Calculated properties

[r2SCAN] MgPd14Pt intermetallic (P4/mmm, No. 123): avg. Bader charge (Mg) = 1.62 e, avg. Bader charge (Pd) = -0.10 e, avg. Bader charge (Pt) = -0.23 e
[evGW0@r2SCAN] CdMgSSe (P3m1, No. 156), +3% (0001) biaxial strain: calculated min. direct gap = 2.658 eV
[r2SCAN+U+rVV10] rubidium silver iron chloride RbAgFe2Cl8 (C2/m, No. 12): electron effective mass m* = 37.00 m_0
[r2SCAN] yttrium aluminum carbide Y6Al2C (Fm-3m, No. 225), (111)-oriented surface, 22.1 Å slab: surface formation energy = 1.07 J m-2
[r2SCAN] Mg2PdSn (Pmmn): nearest-neighbour bond length d(Mg–Pd) = 2.91 Å, nearest-neighbour bond length d(Mg–Sn) = 2.93 Å
[r2SCAN shifted to the HSE06 gap] Bi2TeO6 (P21/c, No. 14): index of refraction at 589 nm for light polarized 17° from the c-axis = 2.05, refractive index n along [010] at λ = 589 nm = 2.08, 589 nm refractive index along an indicatrix axis inclined at 16° to a = 2.12
[r2SCAN+rVV10] rubidium lithium americium chloride Rb2LiAmCl6 (Fm-3m, No. 225): ΔHf = -2.32 eV/atom
[GW (G0W0 from r2SCAN)] stannite-type SnZnAg2S4: Z_VBM = 0.75, CBM quasiparticle weight Z = 0.79
[r2SCAN] Pt2Ir2Ca4C3N (Fmmm, No. 69) (remark: without LO-TO splitting): ω_max(Γ) = 995 cm-1
[r2SCAN] Cu2FeSiS4 (I-42m): average Bader volume of Cu = 13.4 Å³, average Bader volume of Fe = 13.2 Å³, average Bader volume of Si = 6.2 Å³, average Bader volume of S = 24.1 Å³
[r2SCAN] NiRu3Al4 (Pmmm): single-crystal elastic constant C11 = 342 GPa, single-crystal elastic constant C12 = 145 GPa, single-crystal elastic constant C13 = 135 GPa, single-crystal elastic constant C22 = 370 GPa, single-crystal elastic constant C23 = 119 GPa, single-crystal elastic constant C33 = 366 GPa
[HSE06] sodium strontium indium fluoride NaSrInF6 (P312, No. 149), under 10 GPa: calculated band gap = 8.02 eV